With PET-OMAD-S (machine-learned potential), we obtain for CdZn₃S₃Se (space group P3m1) a unit cell volume of 170.5 Å³ and a number of formula units Z of 1. With DFT (LDA), we obtain for rock-salt ScN (space group Fm-3m) a unit cell volume (8 atoms) of 86.99 Å³. With PET-OMat-S (machine-learned potential), we obtain for IrGe (space group Pnma) a unit cell volume (Z = 4) of 128.1 Å³. Calculations on YIn₂AlN₄ (space group Pm) with DFT (LDA) yield a unit cell volume (8 atoms) of 113.1 Å³. Calculations on Au2CdSiSe4 (space group I-4) with PBE+D3(BJ) yield a unit cell volume (Z = 2) of 403.7 Å³ and a volume per atom of 25.23 Å³. With DFT-r2SCAN, we obtain for Ti₃Ni₂Ru (space group P4/mmm) a unit cell volume of 82.50 Å³, a number of formula units Z of 1 and a volume per atom of 13.75 Å³. With SOGGA11, we obtain for Fe₅Ir (space group Amm2) (remark: doubtful: the cell isn't fully relaxed) a unit cell volume (12 atoms) of 138.5 Å³. Calculations on hP12-WB₂ with revTPSS yield a unit cell volume of 108.5 Å³, a number of formula units Z of 4 and a volume per atom of 9.040 Å³. With rev-vdW-DF2, we obtain for MoCl₆ (space group Im-3m) a unit cell volume of 475.8 Å³ and a number of formula units Z of 2. With DFT-r2SCAN, we obtain for UHf3N4 (space group I4/mmm) a unit cell volume (16 atoms) of 196.5 Å³ and a volume per atom of 12.28 Å³. Calculations on LaNiB₂ (space group Amm2) with AM05+U yield a unit cell volume (8 atoms) of 119.9 Å³. Calculations on Sc₄SnPTe₂ (space group P2/m) with MACE-MPA-0 (machine-learned potential) yield a unit cell volume (Z = 1) of 191.8 Å³. Calculations on CaTiP₂O₆ (space group P2₁) with r2SCAN+U yield a unit cell volume of 1030 Å³, a number of atoms in the cell of 80 and a volume per atom of 12.87 Å³. With r2SCAN+rVV10, we obtain for MnMoF6 (space group R-3) a unit cell volume (hexagonal axes, Z = 3) of 311.9 Å³. With PET-OMAD-S (machine-learned potential), we obtain for AlRh (space group R-3m) a unit cell volume (hexagonal axes) of 78.57 Å³ and a number of atoms in the cell of 6. Calculations on Sc₄P₃Se (space group Pm-3m) with TPSS yield a unit cell volume (Z = 1) of 152.5 Å³.